DFT results

crystal	method	remark	result
Bi-doped Ag3In (Bi on 2/5 In sites)	r²SCAN	-	(V_compound − V_elements)/V_elements -6.58 %; formation energy relative to the pure elements 0.0217 eV/atom; ΔE vs. competing phases 0.049 eV/atom
NiBi2 intermetallic	r²SCAN	-	(V_compound − V_elements)/V_elements -14.09 %; formation energy relative to the pure elements 6.12 kJ/mol; ΔE vs. competing phases 6.12 kJ/mol; elastic modulus 49.900 GPa; modulus of hydrostatic compression 43.3 GPa; shear modulus G 19.1 GPa
Cu3Al with 4 of 18 Cu atoms replaced by Ag and 3 of 6 Al atoms by Zn	r²SCAN	-	(V_compound − V_elements)/V_elements -2.40 %; formation energy relative to the pure elements -0.0785 eV/atom; ΔE vs. competing phases 0.050 eV/atom
Pb-doped NiIn (Pb on 4/12 In sites)	r²SCAN	-	(V_compound − V_elements)/V_elements -9.04 %; formation energy relative to the pure elements -0.1276 eV/atom; ΔE vs. competing phases 0.0207 eV/atom
CuGa2 intermetallic	r²SCAN	-	(V_compound − V_elements)/V_elements -8.57 %; formation energy relative to the pure elements -22.68 kJ/mol; ΔE vs. competing phases -6.27 kJ/mol
NiIn intermetallic	r²SCAN	-	(V_compound − V_elements)/V_elements -7.49 %; formation energy relative to the pure elements -42.92 kJ/mol; ΔE vs. competing phases -7.08 kJ/mol; elastic modulus 150.500 GPa; modulus of hydrostatic compression 117.4 GPa; shear modulus G 58.5 GPa
Ag5Zn8	r²SCAN	-	(V_compound − V_elements)/V_elements -0.829 %; formation energy relative to the pure elements -44.6 kJ/mol; ΔE vs. competing phases -14 kJ/mol; elastic modulus 151 GPa; modulus of hydrostatic compression 104 GPa; shear modulus G 60 GPa
Ag-doped NiAl (Ag on 4/10 Ni sites)	r²SCAN	it fails the test of stability	(V_compound − V_elements)/V_elements -7.81 %; formation energy relative to the pure elements -0.389 eV/atom; ΔE vs. competing phases 0.094 eV/atom
AgAl	r²SCAN	-	(V_compound − V_elements)/V_elements -0.383 %; formation energy relative to the pure elements -4.62 kJ/mol; ΔE vs. competing phases -4.6 kJ/mol; elastic modulus 103 GPa; modulus of hydrostatic compression 102 GPa; shear modulus G 39 GPa
AuIn2 intermetallic	r²SCAN	-	(V_compound − V_elements)/V_elements 1.14 %; formation energy relative to the pure elements -90.33 kJ/mol; ΔE vs. competing phases -55.62 kJ/mol; elastic modulus 62.700 GPa; modulus of hydrostatic compression 67.5 GPa; shear modulus G 23.3 GPa
Ni2Al3 with 1 of 8 Ni atoms replaced by Zn and 6 of 12 Al atoms by Sb	r²SCAN	it fails the test of stability	(V_compound − V_elements)/V_elements -8.37 %; formation energy relative to the pure elements -0.258 eV/atom; ΔE vs. competing phases 0.19 eV/atom
Au7In3 with 13 of 42 Au atoms replaced by Zn and 7 of 18 In atoms by Ga	r²SCAN	it fails the test of stability	(V_compound − V_elements)/V_elements 0.367 %; formation energy relative to the pure elements -0.171 eV/atom; ΔE vs. competing phases 0.066 eV/atom